Calculated properties

Formula	Symmetry	System	Theory	Remark	Result
AuSn<sub>4</sub>Sb<sub>2</sub>	C2/m	-	r2SCAN+rVV10	-	R(450 nm) 59 %; R(550 nm) 60 %; R(633 nm) 64 %; R(650 nm) 65 %
CuAlGaS<sub>3</sub>Br	Cm	-	r2SCAN+D3(BJ)	-	average ε<sub>∞</sub> 5.378; directionally averaged long-wavelength refractive index 2.319
VFe<sub>2</sub>Rh	P4/mmm	-	DFT (r2SCAN)	-	ρλ along the worst axis 10.5 ×10⁻¹⁶ Ω m²; transport spin polarization -53 %
Al<sub>3</sub>BP<sub>4</sub>	P-43m	-	hybrid DFT (HSE06)	-	theoretical bandgap 1.8 eV
ordered Hg<sub>0.5</sub>Cd<sub>0.5</sub>O	R-3m	-	r2SCAN + SOC	The undoped crystal's own electrons and holes change the coefficient by 10 μV/K or more up to 10¹⁹ per cm³ at 900 K, and the second set's often at heavier doping and lower temperature too. Those values hang on the gap, and on giving electrons and holes the same relaxation time. r2SCAN usually makes a gap too narrow. HSE06 gives these bands a gap of 1.96 eV	σ<sub>a</sub>/τ (undoped, 600 K) 0.00097 ×10¹⁸ per Ω m s; σ<sub>a</sub>/τ (undoped, 900 K) 0.037 ×10¹⁸ per Ω m s; undoped electrical conductivity over relaxation time along the c axis at 600 K 0.0017 ×10¹⁸ per Ω m s; undoped electrical conductivity over relaxation time along the c axis at 900 K 0.065 ×10¹⁸ per Ω m s
barium aluminum tantalate (Ba<sub>2</sub>AlTaO<sub>6</sub>)	Fm-3m	uniaxial [001] strain of +1%	DFT (PBEsol)	without LO-TO splitting	top zone-centre optical mode 779 cm-1
Sr<sub>4</sub>Sn<sub>4</sub>O<sub>11</sub>	P1	-	DFT (r2SCAN)	-	elastic constant C<sub>11</sub> 173 GPa; elastic constant C<sub>12</sub> 56.2 GPa; elastic constant C<sub>13</sub> 65.1 GPa; elastic constant C<sub>22</sub> 189 GPa; elastic constant C<sub>23</sub> 69.3 GPa; elastic constant C<sub>33</sub> 197 GPa
Cs<sub>2</sub>CdZrO<sub>4</sub>	I-4	-	AK13	-	average ε<sub>∞</sub> 3.054; directionally averaged long-wavelength refractive index 1.747; extraordinary minus ordinary refractive index -0.049
Ti<sub>8</sub>Ga<sub>2</sub>C<sub>3</sub>N<sub>3</sub>	P-3m1	-	DFT (r2SCAN)	-	elastic constant C<sub>11</sub> 411 GPa; elastic constant C<sub>12</sub> 95.9 GPa; elastic constant C<sub>13</sub> 107 GPa; elastic constant C<sub>33</sub> 357 GPa; elastic constant C<sub>44</sub> 150 GPa; elastic constant C<sub>14</sub> 4.4 GPa
AlB2-type ytterbium disilicide	-	-	DFT (r2SCAN)	-	elastic constant C<sub>11</sub> 155 GPa; elastic constant C<sub>12</sub> 113 GPa; elastic constant C<sub>13</sub> 29.5 GPa; elastic constant C<sub>33</sub> 111 GPa; elastic constant C<sub>44</sub> 62.3 GPa
AuSbF<sub>6</sub>	Fm-3m	-	r2SCAN + SOC	The undoped crystal's own electrons and holes change the coefficient by 10 μV/K or more up to 10²⁰ per cm³ at 600 K and up to 10²⁰ at 900 K, and the second set's often at heavier doping and lower temperature too. Those values, of which some even have their sign reversed, hang on the gap, and on giving electrons and holes the same relaxation time. r2SCAN usually makes a gap too narrow. HSE06 gives these bands a gap of 1.70 eV	intrinsic carrier density at room temperature 1.9e+16 cm⁻³; intrinsic carrier density at 600 K 3.6e+18 cm⁻³; intrinsic carrier density at 900 K 2.4e+19 cm⁻³
Ti2V4Ga3C3	C2/c	-	DFT (r2SCAN)	-	intraband plasma frequency 2.68 eV; rms electron group velocity at E<sub>F</sub> 2.77 ×10⁵ m/s; product of resistivity and mean free path 21.3 ×10⁻¹⁶ Ω m²; ω<sub>p</sub>,min 1.82 eV; maximum plasma frequency 3.03 eV; resistivity–mean free path product along the best axis 17.1 ×10⁻¹⁶ Ω m²
TaNb<sub>6</sub>Sn	Pm-3	-	DFT (r2SCAN)	-	shear elastic modulus 78.9 GPa; Young's modulus 206 GPa; Poisson's ratio ν 0.31; mass density 9.62 g/cc; K 178 GPa; universal elastic anisotropy index 0.01
Ti<sub>2</sub>MoNi	Fm-3m	-	DFT (r2SCAN)	-	average volume per atom 14 A^3/atom
K7In5Sb4O16	P2	-	DFT (r2SCAN)	without LO-TO splitting	top zone-centre optical mode 646 cm-1
Hf<sub>5</sub>Te<sub>8</sub>	C2/m	-	r2SCAN+rVV10	-	average QTAIM charge of Hf 1.63 e; average QTAIM charge of Te -1.02 e